Computed values

We ran r2SCAN meta-GGA on the Zr2Ni/6H-SiC(0001) metal-semiconductor junction and found that its interfacial energy σ is 0.50 J/m^2. When the CaGe2/Si(111) metal-semiconductor junction is calculated with r2SCAN meta-GGA, the interfacial energy σ is -0.202 J/m^2. When the Ti2In5/InAlAs2(001) metal-semiconductor junction is calculated with r2SCAN meta-GGA, the interfacial energy σ is 0.65 J/m^2. We ran r2SCAN meta-GGA on Pd3B on H-terminated diamond(001) and found that its interfacial energy σ is 1.63 J/m^2. When the C49-TiSi2/c-BN(110) metal-semiconductor junction is calculated with r2SCAN meta-GGA, the interfacial energy σ is 3.42 J/m^2. When the PdCu3/SiGe(110) metal-semiconductor junction is calculated with r2SCAN meta-GGA, the interfacial energy σ is 0.21 J/m^2. When Sc on InP(001) is calculated with r2SCAN meta-GGA, the interfacial energy σ is -3.01 J/m^2. When the TiNiGa/ZnO(0001) metal-semiconductor junction is calculated with r2SCAN meta-GGA, the interfacial energy σ is -2.61 J/m^2. We ran r2SCAN meta-GGA on the NiB/GaN(10-10) metal-semiconductor junction and found that its interfacial energy σ is 1.11 J/m^2. We ran r2SCAN meta-GGA on the ZrNi2Ga/SiGe(110) metal-semiconductor junction and found that its interfacial energy σ is 0.36 J/m^2. We ran r2SCAN meta-GGA on the TiGe2/InGaAs2(110) metal-semiconductor junction and found that its interfacial energy σ is 0.84 J/m^2. When the ZrNi2Ga/ZnTe(001) metal-semiconductor junction is calculated with r2SCAN meta-GGA, the interfacial energy σ is 0.47 J/m^2. When the ZrSi2/Si(110) metal-semiconductor junction, with interfacial Be is calculated with r2SCAN meta-GGA, the interfacial energy σ is 1.24 J/m^2. When the TaCr2/c-BN(001) metal-semiconductor junction is calculated with r2SCAN meta-GGA, the interfacial energy σ is 4.08 J/m^2. When the Ni3Si/Si(111) metal-semiconductor junction, with interfacial Al is calculated with r2SCAN meta-GGA, the interfacial energy σ is 0.29 J/m^2. We ran r2SCAN meta-GGA on V3Pt on AlSb(110) and found that its interfacial energy σ is 0.56 J/m^2. When Ta on AlGaAs2(001) is calculated with r2SCAN meta-GGA, the interfacial energy σ is 0.748 J/m^2. We ran r2SCAN meta-GGA on the TaRh3/Ga2AsP(110) metal-semiconductor junction and found that its interfacial energy σ is 0.55 J/m^2. We ran r2SCAN meta-GGA on WGe2 on Si(110) and found that its interfacial energy σ is 0.90 J/m^2. We ran r2SCAN meta-GGA on the ErH2/AlN(0001) metal-semiconductor junction and found that its interfacial energy σ is 1.82 J/m^2. We ran r2SCAN meta-GGA on the HfSi2/Si(100) metal-semiconductor junction, with interfacial Sb and found that its interfacial energy σ is 1.13 J/m^2. We ran r2SCAN meta-GGA on the Zn/ZnSe(110) metal-semiconductor junction and found that its interfacial energy σ is 0.82 J/m^2. When the Ti3Ga/AlGaN2(0001) metal-semiconductor junction is calculated with r2SCAN meta-GGA, the interfacial energy σ is -2.72 J/m^2. We ran r2SCAN meta-GGA on Ti3Cu4 on InAlP2(001) and found that its interfacial energy σ is -0.61 J/m^2.